Computed values

- NiRhSi4 (R-3m): DFT-r2SCAN E_above_hull 30 meV/atom, cohesive energy 5.23 eV atom⁻¹, DOS at the Fermi level 0.16 per eV per atom, bare Sommerfeld coefficient 2.28 mJ/(mol K²), density 5.43 g/cm³
- Sn2Ti (#70): DFT-r2SCAN E_above_hull 42 meV/atom, cohesive energy 3.95 eV atom⁻¹, DOS at the Fermi level 0.67 per eV per atom, bare Sommerfeld coefficient 4.77 mJ/(mol K²), density 7.04 g/cm³, ΔEf with SOC -0.209 eV atom⁻¹
- NiPdGe (P-62m): DFT-r2SCAN E_above_hull 42 meV/atom, cohesive energy 4.61 eV atom⁻¹, DOS at the Fermi level 0.26 per eV per atom, bare Sommerfeld coefficient 1.86 mJ/(mol K²), density 9.84 g/cm³; vs experiment: NiPdGe (PbFCl type, P4/nmm): density 9.74 g/cm³ (X-ray density, X-ray diffraction)
- PdFeSc4 (#15): DFT-r2SCAN E_above_hull 97 meV/atom, cohesive energy 4.42 eV atom⁻¹, DOS at the Fermi level 0.70 per eV per atom, bare Sommerfeld coefficient 9.90 mJ/(mol K²), density 4.65 g/cm³